Calculated properties

Within r²SCAN+SOC, Rb4ScSbCl12 (space group P4/mmm) is found to have a valence spin splitting of 0.00 meV, a valence spin splitting coefficient α of 0.00 eV Å, a conduction spin splitting of 0.00 meV and a conduction spin splitting coefficient α of 0.00 eV Å.
Within r²SCAN+SOC, Fr5CuO2Te (space group P4/mmm) is found to have a valence spin splitting of 0.00 meV, a valence spin splitting coefficient α of 0.00 eV Å, a conduction spin splitting of 0.00 meV and a conduction spin splitting coefficient α of 0.00 eV Å.
Within r²SCAN+SOC, SrIn2S4 (space group Fddd) is found to have a valence spin splitting of 0.00 meV, a valence spin splitting coefficient α of 0.00 eV Å, a conduction spin splitting of 0.00 meV and a conduction spin splitting coefficient α of 0.00 eV Å.
Within r²SCAN+SOC, Ge (space group P42/mnm) is found to have a valence spin splitting of 0.00 meV, a valence spin splitting coefficient α of 0.00 eV Å, a conduction spin splitting of 0.00 meV and a conduction spin splitting coefficient α of 0.00 eV Å.